First-principles data

CdZnSb3As [P41, no. 76]
functional: phonons at Γ and the response to a field (r2SCAN)
static permittivity, as AMSET was given it: 13.9
polar phonon's effective energy: 17 meV

Sc2AlF9 (scandium aluminum fluoride) [P-3m1, no. 164], -1.6% biaxial strain in the (0001) plane
functional: r2SCAN+D3(BJ)-ATM
volume: 14.4 Å³ per atom